crystal  space group  functional  density of states at the Fermi level [per eV per atom]
EuSe₂O₅  P1̄  DFT (r2SCAN)  0.69
Zr₃CoGe₂  Pnma  DFT (r2SCAN)  0.53
Sc₂Cr₄Zn₃C₃  C2/c  DFT (r2SCAN)  0.36
Ca₂NiVO₆  P2₁/m  r²SCAN+U  0.15
Y₂NiAl₄Ge₂  I4/mmm  DFT (r2SCAN)  0.33
V2Pd9Cu  P4/mmm  DFT (r2SCAN)  1.00
Ca3NbO6  P21/c  DFT (r2SCAN)  0.29
Lu5Ge3C  P63/mcm  DFT (r2SCAN)  0.62